Formula & Space group & Functional & Result \\
\hline
As₄La₂Pd₃Zn & P4̄m2, no. 115 & r2SCAN & EFG Vzz (La) -1.68 ×10²¹ V/m²; quadrupole asymmetry parameter for lanthanum 0.16; magnitude of CQ(La) 8.37 MHz; highest zero-field quadrupole resonance frequency of the La nuclei 1.79 MHz; EFG Vzz (Zn) -0.94 ×10²¹ V/m²; quadrupole asymmetry parameter for zinc 0.00 \\
BiF₆HgK & P3̄1c, no. 163 & r2SCAN & EFG Vzz (K) 0.91 ×10²¹ V/m²; quadrupole asymmetry parameter for potassium 0.00; magnitude of CQ(K) 1.32 MHz; highest zero-field quadrupole resonance frequency of the K nuclei 0.660 MHz; EFG Vzz (Bi) 14.2 ×10²¹ V/m²; quadrupole asymmetry parameter for bismuth 0.00 \\
AlCa₃Ni₃ & Cmcm, no. 63 & r2SCAN & EFG Vzz (Al) 3.29 ×10²¹ V/m²; quadrupole asymmetry parameter for aluminum 0.57; magnitude of CQ(Al) 11.6 MHz; highest zero-field quadrupole resonance frequency of the Al nuclei 3.31 MHz \\
OSn₂Sr₂Y₂ & I4/mmm, no. 139 & r2SCAN & EFG Vzz (Sr) 1.81 ×10²¹ V/m²; quadrupole asymmetry parameter for strontium 0.00; magnitude of CQ(Sr) 13.4 MHz; highest zero-field quadrupole resonance frequency of the Sr nuclei 2.23 MHz; EFG Vzz (Y) -3.65 ×10²¹ V/m²; quadrupole asymmetry parameter for yttrium 0.17 \\